Computed values

r²SCAN+rVV10 run on La4SI5 (C2/m) finished: ε1 at 633 nm = 0.04, imaginary part of the relative permittivity at 633 nm = 4.7
r2SCAN run on epsilon-titanium dihydride (I4/mmm) finished: ε1 at 633 nm = -3.0, imaginary part of the relative permittivity at 633 nm = 18
r2SCAN run on VMo2Cr (Fm-3m) finished: ε1 at 633 nm = 2.3, imaginary part of the relative permittivity at 633 nm = 33
r2SCAN run on LaNi4Zn (Cmmm) finished: ε1 at 633 nm = -6.8, imaginary part of the relative permittivity at 633 nm = 23